DFT results

## PuNa₂KI₆ (R3, rhombohedral)
r2SCAN+U results
hull distance: 19 meV atom⁻¹
ρ_calc: 4.23 g/cm³

## ZrGa₂Cl₆ (P2₁/c, monoclinic)
r2SCAN+rVV10 results
hull distance: 44 meV atom⁻¹
cohesive energy E_c: 3.79 eV atom⁻¹
ρ_calc: 3.08 g/cm³